First-principles data

r2SCAN meta-GGA predicts that Ga₂AlB₃ [P3̄, trigonal] has a cell volume V of 854.6 Å³, a number of atoms in the cell of 72 and a volume per atom of 11.87 Å³.
HSE06 hybrid DFT gives AgCuSn₂ [P4/mmm, tetragonal] a cell volume V (4 atoms) of 81.46 Å³.
r2SCAN meta-GGA predicts that NaRh2Al [Fm-3m] has a cell volume V (Z = 4) of 227.0 Å³.
r2SCAN meta-GGA gives ULa₂O₆ [P3̄m1, trigonal] a cell volume V of 130.6 Å³, a number of formula units Z of 1 and a volume per atom of 14.51 Å³.
DFT (PBEsol) predicts that β-tin nitride [P6₃/m, hexagonal] has a cell volume V of 231.8 Å³ and a number of formula units Z of 2.
r2SCAN meta-GGA gives CoNi₂Ge₂ [C2/m, monoclinic] a cell volume V of 126.7 Å³ and a number of formula units Z of 2.
r2SCAN+U gives Fe3Am(BO3)4 [C2] a cell volume V of 406.4 Å³ and a number of formula units Z of 2.
PET-MAD-S 1.6 (machine-learned potential) predicts that Hf₄Ag₃PdCu₄ [Pmm2, orthorhombic] has a cell volume V (12 atoms) of 198.6 Å³ and a volume per atom of 16.55 Å³.
rVV10 predicts that PoTe3Cl4 [Cm] has a cell volume V (Z = 2) of 484.2 Å³.
r2SCAN+rVV10 predicts that BiZnAlSe₄ [P4/nnc, tetragonal] has a cell volume V (Z = 4) of 684.9 Å³.
PET-OMat-S (machine-learned potential) gives Al₃PAs₂ [Imm2, orthorhombic] a cell volume V of 271.2 Å³ and a number of formula units Z of 2.
MACE-MPA-0 (machine-learned potential) predicts that MgRu₂Sn₂ [P4/mbm, tetragonal] has a cell volume V of 180.1 Å³, a number of atoms in the cell of 10 and a volume per atom of 18.01 Å³.
DFT (PBEsol) gives Ag2AlBS4 [C2] (remark: doubtful: it relaxed to a cell whose proportions differ from the given one's by over 8%) a cell volume V (16 atoms) of 289.9 Å³.
r2SCAN meta-GGA predicts that Ru6Sn5P [Immm] has a cell volume V of 382.3 Å³ and a number of formula units Z of 2.
HSE12s predicts that tetragonal Heusler FeRh₂Sb has a cell volume V of 119.6 Å³ and a number of atoms in the cell of 8.
DFT (PBEsol) predicts that gallium arsenide has a cell volume V (8 atoms) of 181.5 Å³ and a volume per atom of 22.68 Å³.
PET-OMat-S (machine-learned potential) predicts that GdPt₃Ge [P4mm, tetragonal] has a cell volume V of 95.07 Å³ and a number of formula units Z of 1.
r2SCAN+rVV10 gives C₁₀H₂₂I₂N₁₀NiS₂ [P1̄, triclinic] a cell volume V of 517.0 Å³, a number of formula units Z of 1 and a volume per atom of 11.00 Å³.
DFT (PBEsol) predicts that Se [Pm-3m] has a cell volume V of 21.64 Å³ and a number of atoms in the cell of 1.
r2SCAN meta-GGA gives GaSiCN [P3m1, trigonal] a cell volume V (4 atoms) of 43.04 Å³.
r2SCAN meta-GGA predicts that Hf₃O₅ [P2₁/m, monoclinic] has a cell volume V (32 atoms) of 391.7 Å³ and a volume per atom of 12.24 Å³.
HSE06 hybrid DFT gives FrBiF₆ [R3̄, rhombohedral] a cell volume V (hexagonal axes, 24 atoms) of 518.7 Å³.
r2SCAN meta-GGA predicts that Ba₄GaNbO₈ [P2₁/c, monoclinic] has a cell volume V of 940.2 Å³ and a number of atoms in the cell of 56.
DFT (PBEsol) gives Hf₄CN₃ [Pm3̄m, cubic] a cell volume V of 92.30 Å³ and a number of formula units Z of 1.